the study of adsorption in HSE06+D4 (starting from r²SCAN's structures) run on Cd2GeSe4 (I-42m, No. 121), (1 0 1) face finished: adsorption energy of H by HSE06+D4 = 0.96 eV